DFT-r2SCAN predicts that ZrTi3N in Pm-3m has a Ti–N nearest-neighbor distance of 2.12 Å and a Zr–Ti nearest-neighbor distance of 3.00 Å.

r2SCAN+rVV10 predicts that Sb2AsP in #6 has a Sb–P nearest-neighbor distance of 2.61 Å and a Sb–As nearest-neighbor distance of 2.72 Å.

DFT-r2SCAN gives Sr3Ca2Mg in #65 a Sr–Mg nearest-neighbor distance of 3.63 Å and a Sr–Ca nearest-neighbor distance of 3.81 Å.

r2SCAN+rVV10 gives K3Na2SnAs3 in #64 a Sn–As nearest-neighbor distance of 2.64 Å, a Na–As nearest-neighbor distance of 2.94 Å and a K–As nearest-neighbor distance of 3.35 Å.

r2SCAN+U+rVV10 predicts that MnIF2 in #12 has a Mn–F nearest-neighbor distance of 2.12 Å and an I–I nearest-neighbor distance of 3.25 Å.

r2SCAN+rVV10 gives In5Ga2Bi5 in #12 an In–Ga nearest-neighbor distance of 2.84 Å, a Ga–Bi nearest-neighbor distance of 2.88 Å and an In–In nearest-neighbor distance of 3.12 Å.

DFT-r2SCAN predicts that zinc-blende AlAs has an Al–As nearest-neighbor distance of 2.46 Å.

r2SCAN+rVV10 gives C7H6N2O3 in P21/c a H–O nearest-neighbor distance of 0.99 Å, a C–H nearest-neighbor distance of 1.08 Å, an O–N nearest-neighbor distance of 1.23 Å, a C–N nearest-neighbor distance of 1.28 Å and a C–C nearest-neighbor distance of 1.39 Å.